Calculated properties

AgAlCoPt (P4mm, No. 99); SCAN (remark: another spin order may be lower); total magnetic moment 1.60 μB/formula unit
HfS$_{3}$TeV (P3m1, No. 156); r2SCAN+rVV10 (remark: another spin order may be lower); total magnetic moment 1.27 μB/formula unit
Li3PO2S2 (P21/c); DFT-r2SCAN; total magnetic moment 0.00 μB/formula unit
CoFe (R$\bar{3}$m, No. 166); revTPSS; total magnetic moment 4.31 μB/formula unit
La$_{5}$Pb$_{3}$Zn (P6$_{3}$/mcm, No. 193); DFT-r2SCAN; total magnetic moment 2.48 μB/formula unit
Cd$_{3}$Mg$_{2}$S$_{5}$ (C2, No. 5); r2SCAN+rVV10; total magnetic moment 0.00 μB/formula unit
Co$_{5}$Y (Cmmm, No. 65); DFT-r2SCAN; total magnetic moment 8.01 μB/formula unit
CsCuZnTe2 (I-4m2); DFT-HSE06; total magnetic moment 0.00 μB/formula unit
O$_{3}$SiZn (R3c, No. 161); DFT-r2SCAN; total magnetic moment 0.00 μB/formula unit
ClCr$_{2}$F$_{2}$I$_{5}$Tl$_{4}$ (C2/m, No. 12); DFT-r2SCAN (remark: another spin order may be lower); total magnetic moment 8.00 μB/formula unit
Ru3SeS5 (P212121); DFT-r2SCAN; total magnetic moment 0.00 μB/formula unit
Al$_{6}$In$_{4}$Pt$_{5}$ (I4/mmm, No. 139); DFT-r2SCAN; total magnetic moment 0.00 μB/formula unit
Tl4Bi3MnS8 (R-3m); r2SCAN+rVV10; total magnetic moment 4.31 μB/formula unit
Co$_{6}$O$_{15}$Ta$_{2}$Te$_{2}$ (R32, No. 155); r2SCAN+U+rVV10; total magnetic moment 0.00 μB/formula unit
CsSe$_{3}$Ta (P6$_{3}$/mmc, No. 194); DFT-r2SCAN; total magnetic moment 0.00 μB/formula unit
Cl$_{3}$CrCs (P2$_{1}$/c, No. 14); r2SCAN+rVV10; total magnetic moment 0.00 μB/formula unit
Ca$_{2}$F$_{6}$LiNa (R3, No. 146); DFT-r2SCAN; total magnetic moment 0.00 μB/formula unit
SiTaV$_{2}$ (Cm, No. 8); DFT-r2SCAN; total magnetic moment 0.00 μB/formula unit
CoLaO$_{4}$Sr (Cmcm, No. 63); r2SCAN+U; total magnetic moment 0.00 μB/formula unit
MnFe2Ge (Fm-3m); vdW-DF-cx (remark: other calculations of this phase find no net moment); total magnetic moment 3.01 μB/formula unit
ClCsMoO$_{3}$ (Pnma, No. 62); DFT-r2SCAN; total magnetic moment 0.00 μB/formula unit
Li$_{2}$O$_{4}$W (Fd$\bar{3}$m, No. 227); DFT-PBE; total magnetic moment 0.00 μB/formula unit
Cr$_{2}$NiS$_{4}$ (Fd$\bar{3}$m, No. 227); DFT-r2SCAN; total magnetic moment 4.02 μB/formula unit
Co$_{4}$Ge$_{2}$TaTi (P4/mmm, No. 123); DFT-r2SCAN; total magnetic moment 5.00 μB/formula unit